{"compound": "Ga3Bi5", "space_group": "Pmna", "method": "r2SCAN+rVV10", "net moment [μB per atom]": 0.00}
{"compound": "Hf8C5", "space_group": "#166", "method": "r2SCAN", "states at the Fermi level per eV per atom of its element (Hf 5d)": 0.43, "states at the Fermi level per eV per atom of its element (C 2p)": 0.058}
{"compound": "Ag2BiGaS4", "space_group": "#82", "method": "HSE06", "lowest optical phonon at the zone centre (negative if imaginary) [cm⁻¹]": 29.17}
{"compound": "Ba4Zr4Al14Te", "space_group": "P-3m1", "method": "r2SCAN", "elongation of the equilibrium shape": 1, "flatness of the equilibrium shape": 4.99, "share of the equilibrium shape on its main form of face [%]": 73, "mean surface energy of the equilibrium shape [J/m²]": 0.37, "formation energy of a 5 nm particle [eV per atom]": -0.396, "sphericity of the equilibrium shape": 0.61}